Calculated properties

[PBE0] monoclinic hafnium oxide [P2₁/c, no. 14], complex of a zirconium-on-hafnium substitution and a silicon-on-hafnium substitution: E_bind (> 0 is attractive) for (Si(Hf)-Zr(Hf))⁺¹ from Si(Hf)⁺¹ + Zr(Hf)⁰ = 0.03 eV, E_bind (> 0 is attractive) for (Si(Hf)-Zr(Hf))⁰ from Si(Hf)⁰ + Zr(Hf)⁰ = 0.02 eV, E_bind (> 0 is attractive) for (Si(Hf)-Zr(Hf))⁻¹ from Si(Hf)⁻¹ + Zr(Hf)⁰ = 0.01 eV